{"formula": "glassy Al₄₀O₆₀", "case": "zinc interstitial (Znᵢ), site-averaged", "xc": "DFT-HSE06", "remark": "this method missed its lab check; a learned potential made the glass", "vertical CTL (+1 → +2) vs. VBM [eV]": 1.58, "E_CBM − ε_vert(+1→+2) [eV]": 3.89, "vertical CTL (+1 → 0) vs. VBM [eV]": 4.87, "E_CBM − ε_vert(+1→0) [eV]": 0.59, "vertical CTL (0 → +1) vs. VBM [eV]": 1.57, "E_CBM − ε_vert(0→+1) [eV]": 3.89}